Q: What does band alignment in G0W0 (on r2SCAN's bands) give for the (010) surface of zinc indium gallium oxide ZnInGaO$_{4}$ (P2$_{1}$/m)?
A: The surface IP (G0W0) is 7.17 eV and the surface EA (G0W0) is 3.90 eV.

Task: estimate the band alignment in G0W0 (on r2SCAN's bands) result for the (110) surface of ordered Mg$_{0.75}$Hg$_{0.25}$Te (I$\bar{4}$2m) (against: water) (remark: about 0.5 eV more on a face of like energy).
Answer: surface IP (G0W0) 6.84 eV, surface EA (G0W0) 4.03 eV and G0W0 driving force for oxygen evolution at pH 7 1.59 eV